Within r2SCAN+rVV10 with HSE06 band edges, Sn(100) on CeO2(111) (fluorite structure) is found to have an electron barrier of 0.79 eV.

P-3m1 PtSe2(0001) on R-3c Al2O3(0001) was studied in r2SCAN+rVV10 with HSE06 band edges (remark: this method failed a lab check: a barrier's change between two metals on one substrate), where its electron barrier equals 5.99 eV and its hole barrier equals 2.21 eV.